Calculated properties

DFT (r2SCAN) run on Ge7Si9 (space group P1) finished: magnetic moment per formula unit = 0.00 μB
DFT (r2SCAN) run on Pd8Sn2As (space group P4/mmm) finished: magnetic moment = 0.00 μB/formula unit